monoclinic dilithium cuprate (C2/m), cadmium-on-lithium substitution (CdLi), on 1 of 12 sublattice sites
functional: r2SCAN meta-GGA
net spin moment of the cell: 5 μB
largest spin moment on one atom: 0.589 μB

tetragonal ScAgCr2O8 (I-4m2), niobium-on-chromium substitution (NbCr) (site 2 of 2), on 1 of 6 sublattice sites
functional: r2SCAN meta-GGA
net spin moment of the cell: 1 μB
largest spin moment on one atom: 0.283 μB